DFT results

We ran r²SCAN, harmonic on Cu2La4Te3 [C2/m, #12] and found that its ratio of the frequencies just above and just below the lowest phonon gap in r2SCAN (1 for a gapless spectrum) is 1.07, its phonon zero-point energy computed with the r2SCAN functional is 19.1 meV per atom and its vibrational entropy S_vib at 298 K (r2SCAN) is 400.5 J/(mol K).

We ran r²SCAN on InIr2RhY3Zn2 [Amm2, #38] and found that its energy above hull (E_hull) is 25 meV per atom, its energy of cohesion is 4.91 eV atom⁻¹, its total density of states (TDOS) at E_F is 0.59 per eV per atom, its γ_band is 12.51 mJ/(mol K²), its ρ is 9.39 g cm⁻³ and its formation energy with SOC is -0.741 eV atom⁻¹.

When dipotassium hexafluorozirconate (K2ZrF6) [C2/c, #15] is calculated with r²SCAN, the vib. entropy (50 K) is 20.7 J/(mol K), the vib. entropy (100 K) is 70.2 J/(mol K), the vib. entropy (200 K) is 165.6 J/(mol K), the vib. entropy (298 K) is 238.5 J/(mol K), the vib. entropy (600 K) is 383.4 J/(mol K) and the vib. entropy (1000 K) is 495.0 J/(mol K).

When NiAl3 in which zinc replaces 3 of 8 nickel atoms is calculated with r²SCAN (remark: it fails the test of stability), the relative volume change upon formation from the pure elements is 1.13 %, the Δ_fH is -0.205 eV/atom and the energy relative to competing phases is 0.053 eV/atom.

We ran r²SCAN on Zr2CoP [P21/m] and found that its energy above hull (E_hull) is 12 meV per atom, its energy of cohesion is 5.83 eV atom⁻¹, its total density of states (TDOS) at E_F is 0.67 per eV per atom, its γ_band is 6.28 mJ/(mol K²) and its ρ is 6.77 g cm⁻³.

We ran PBEsol+DMFT on NbPd5Si [P4/mmm] and found that its coefficient of the T-linear term in the electronic heat capacity is 17.381 mJ/(mol K²).

When CuSbSe [Pnma, #62] is calculated with r²SCAN, harmonic, at constant volume, the C_V(298 K) from r2SCAN harmonic phonons is 72.0 J/(mol K).

We ran r²SCAN on GePtZr [Pnma, #62] and found that its energy above hull (E_hull) is 58 meV per atom, its energy of cohesion is 6.15 eV atom⁻¹, its total density of states (TDOS) at E_F is 0.07 per eV per atom, its γ_band is 0.48 mJ/(mol K²), its ρ is 11.6 g cm⁻³ and its formation energy with SOC is -1.050 eV atom⁻¹.